First-principles data

Compound  Symmetry  Case  Theory  Remark  Volume change on inserting one Br atom [Å³]
Ba₂Nb₅O₉  P4/mmm  bromine interstitial  r²SCAN  with one O atom pushed out of its site  29.3